The (101) surface of ZrWMo in Imma (a half layer of Mo termination above Zr) was studied in DFT (r2SCAN), where its surface energy equals 3.00 J/m².

The (100) surface of LaSnSe in P4/nmm (4.2 Å slab) was studied in HSE12 (remark: doubtful: it includes the strain energy of another functional's geometry), where its surface energy equals 0.53 J/m².

Within PET-OMAD-S (machine-learned potential), the (100) surface of TiNbMo5 in Fmm2 (7.9 Å film) is found to have a surface energy of 3.13 J/m².

Within DFT (r2SCAN), the (011̄8) surface of W₂Re₁₀C₇ in R3̄m is found to have a surface energy of 3.80 J/m².